First-principles data

- NdMnSbO (P4/nmm), evaluated at temperature T = 300 K: r2SCAN median speed (heat carriers along the best direction) 1.4 km/s, median lifetime (heat carriers along the best direction) 11 ps
- Ti2CuPd5 (I4/mmm), -2.4% (001) biaxial strain: TASK net moment 0.16 μB/atom